| Crystal | Space group | Functional | Volume of the conventional unit cell [Å³] | Number of atoms in the cell |
|---|---|---|---|---|
| CuCd2InSe4 | I-42m, No. 121 | r²SCAN+rVV10 | 419.7 | 16 |